- cubic GaSb(110) on cubic Ca3SnO(110): r2SCAN+rVV10 ideal work of separation (W_sep) 1.05 J/m^2, minimum interfacial distance 2.80 angstrom, interface dipole barrier 2.30 eV
- rutile RuO2(110) on B20 PdGa(100): r2SCAN+rVV10 ideal work of separation (W_sep) 1.56 J/m^2, minimum interfacial distance 1.89 angstrom, contact potential across the interface 0.927 eV
- R-3 ZnSnF6(11-20) on Fm-3m CaO(100): r2SCAN+rVV10 ideal work of separation (W_sep) 0.714 J/m^2, minimum interfacial distance 1.97 angstrom, interface dipole barrier 2.22 eV
- cubic HfO2(111) on cubic BeSe(111)A, fit 2: r2SCAN+rVV10 ideal work of separation (W_sep) 1.84 J/m^2, minimum interfacial distance 1.59 angstrom, interface dipole barrier -0.476 eV